Simulation summary

SnBiKI6 in P312; r2SCAN+rVV10; occupied Sn 5s band center relative to the valence band maximum -5.10 eV; Sn 5p PDOS per atom integrated over occupied states 1.7; I 5p PDOS per atom integrated over occupied states 5.3; occupied I 5p band center relative to the valence band maximum -1.76 eV
Pb2K2TeSe2 in C2/m; r2SCAN+rVV10; occupied Te 5s band center relative to the valence band maximum -9.81 eV; Te 5p PDOS per atom integrated over occupied states 4.9; occupied Te 5p band center relative to the valence band maximum -1.05 eV; Se 4p PDOS per atom integrated over occupied states 4.8; occupied Se 4p band center relative to the valence band maximum -2.20 eV
GaInZnS4 in I-4; r²SCAN; occupied Ga 4s band center relative to the valence band maximum -7.36 eV; Ga 4p PDOS per atom integrated over occupied states 1.7; S 3p PDOS per atom integrated over occupied states 4.8; occupied S 3p band center relative to the valence band maximum -2.09 eV
ThNaCsBr6 in P-31c; r2SCAN+rVV10; occupied Br 4p band center relative to the valence band maximum -0.81 eV
2D layered perovskite Cs3Sb2I9; r2SCAN+rVV10; occupied I 5p band center relative to the valence band maximum -1.76 eV
CsTl2AgI4 in Cmcm; r2SCAN+rVV10; occupied Ag 4d band center relative to the valence band maximum -3.19 eV; I 5p PDOS per atom integrated over occupied states 5.4; occupied I 5p band center relative to the valence band maximum -1.88 eV
NpNiRbS4 in P21/m; r²SCAN; occupied Np 5f band center relative to the valence band maximum -0.95 eV; S 3p PDOS per atom integrated over occupied states 4.6; occupied S 3p band center relative to the valence band maximum -2.66 eV
SbTeI in C2/m; r2SCAN+rVV10; occupied Te 5p band center relative to the valence band maximum -2.40 eV; I 5p PDOS per atom integrated over occupied states 5.3; occupied I 5p band center relative to the valence band maximum -1.92 eV